{"formula": "Ag3TlTe2", "sg": "Pm", "xc": "DFT-PBE", "unit cell volume (Z = 2) [Å³]": 363.5}
{"formula": "sodalite-type ZnO", "xc": "MACE-MPA-0+D3(BJ) (machine-learned potential)", "unit cell volume [Å³]": 179.7, "number of formula units Z": 6, "volume per atom [Å³]": 14.97}
{"formula": "ordered Si0.5Ge0.5", "sg": "P3m1", "xc": "DFT-PBE", "unit cell volume [Å³]": 176.8, "number of atoms in the cell": 8}
{"formula": "ordered InSb0.4As0.6", "sg": "C2", "xc": "PET-MAD-S 1.6 (machine-learned potential)", "unit cell volume [Å³]": 617.1, "number of atoms in the cell": 20, "volume per atom [Å³]": 30.86}
{"formula": "tetragonal Fe2B", "sg": "I4/mcm", "xc": "DFT (r2SCAN)", "unit cell volume [Å³]": 109.7, "number of formula units Z": 4, "volume per atom [Å³]": 9.140}
{"formula": "GaHf6Sb2", "sg": "P-62m", "xc": "hybrid DFT (HSE06)", "unit cell volume [Å³]": 190.5, "number of formula units Z": 1, "volume per atom [Å³]": 21.16}
{"formula": "Sn2LaNaO6", "sg": "R3", "xc": "SevenNet-l3i5 (machine-learned potential)", "unit cell volume (hexagonal axes, 30 atoms) [Å³]": 399.5}
{"formula": "ordered Zr2.5Ti0.5Zn2", "sg": "P4/mmm", "xc": "DFT (r2SCAN)", "unit cell volume [Å³]": 188.2, "number of atoms in the cell": 10, "volume per atom [Å³]": 18.82}
{"formula": "Fe3MnSnO7", "sg": "P63", "xc": "PBE+U", "unit cell volume (Z = 2) [Å³]": 290.4}
{"formula": "NdRbSe2", "sg": "R-3m", "xc": "r²SCAN+rVV10", "unit cell volume (hexagonal axes) [Å³]": 386.3, "number of atoms in the cell": 12}
{"formula": "WRuO5", "sg": "C2", "xc": "r²SCAN+rVV10", "unit cell volume [Å³]": 1564, "number of atoms in the cell": 140, "volume per atom [Å³]": 11.17}
{"formula": "Au2ScHgSi2", "sg": "P-6m2", "xc": "DFT (LDA)", "unit cell volume [Å³]": 105.1, "number of atoms in the cell": 6}
{"formula": "Zn4Pt2Rh", "sg": "I4/mmm", "xc": "DFT (r2SCAN)", "unit cell volume (14 atoms) [Å³]": 213.1}
{"formula": "GaRuAl", "sg": "Cmcm", "xc": "MACE-MPA-0 (machine-learned potential)", "unit cell volume (12 atoms) [Å³]": 169.2}
{"formula": "AgNa4I5", "sg": "Immm", "xc": "r²SCAN+D4", "unit cell volume [Å³]": 640.6, "number of formula units Z": 2}
{"formula": "NbRbI5Cl", "sg": "P1", "xc": "DFT-PBEsol", "unit cell volume [Å³]": 302.3, "number of formula units Z": 1}
{"formula": "La5NS4", "sg": "R-3m", "xc": "DFT (r2SCAN)", "unit cell volume (hexagonal axes) [Å³]": 719.4, "number of atoms in the cell": 30}
{"formula": "GaZn4Ca5", "sg": "P4/mmm", "xc": "DFT-PBEsol", "unit cell volume [Å³]": 235.7, "number of formula units Z": 1, "volume per atom [Å³]": 23.57}
{"formula": "MoTi3N4", "sg": "Cmmm", "xc": "PET-OMat-S (machine-learned potential)", "unit cell volume [Å³]": 155.7, "number of atoms in the cell": 16, "volume per atom [Å³]": 9.730}
{"formula": "Li4Si2Se3S3", "sg": "P1", "xc": "DFT-PBEsol", "unit cell volume [Å³]": 250.0, "number of formula units Z": 1}
{"formula": "HfZrMoN3", "sg": "P63mc", "xc": "DFT (LDA)", "unit cell volume [Å³]": 128.8, "number of atoms in the cell": 12}
{"formula": "Co13Er3C2", "sg": "P6/mmm", "xc": "DFT-PBE", "unit cell volume (Z = 1) [Å³]": 224.6}
{"formula": "Li2H2SbCl", "sg": "Pm", "xc": "PET-OMat-S (machine-learned potential)", "unit cell volume (6 atoms) [Å³]": 114.6, "volume per atom [Å³]": 19.10}
{"formula": "InCsF4", "sg": "Pbcm", "xc": "DFT (r2SCAN)", "unit cell volume [Å³]": 448.3, "number of formula units Z": 4}
{"formula": "VP2O6", "sg": "C2/c", "xc": "r²SCAN+U", "unit cell volume [Å³]": 885.6, "number of atoms in the cell": 72}
{"formula": "KYSe2", "sg": "P-3m1", "xc": "DFT-PBEsol", "unit cell volume (Z = 1) [Å³]": 113.8}
{"formula": "Mg3TeO6", "sg": "R3", "xc": "DFT (r2SCAN)", "unit cell volume (hexagonal axes, 30 atoms) [Å³]": 317.4}
{"formula": "TiCrAsO6", "sg": "P-31c", "xc": "r²SCAN+U", "unit cell volume (18 atoms) [Å³]": 176.8}
{"formula": "Na6CaS4O16", "sg": "C2", "xc": "r²SCAN+rVV10", "unit cell volume [Å³]": 685.8, "number of formula units Z": 2, "volume per atom [Å³]": 12.70}
{"formula": "Ti6Mn3TlIn2", "sg": "Cmmm", "xc": "MACE-MPA-0 (machine-learned potential)", "remark": "doubtful: it relaxed to a cell whose proportions differ from the given one's by over 8%", "unit cell volume [Å³]": 391.7, "number of atoms in the cell": 24, "volume per atom [Å³]": 16.32}
{"formula": "AgKO2", "sg": "Cmcm", "xc": "DFT (r2SCAN)", "unit cell volume (16 atoms) [Å³]": 298.3, "volume per atom [Å³]": 18.64}
{"formula": "Al2SrGe2O8", "sg": "P-3", "xc": "DFT-PBEsol", "unit cell volume (13 atoms) [Å³]": 189.9, "volume per atom [Å³]": 14.61}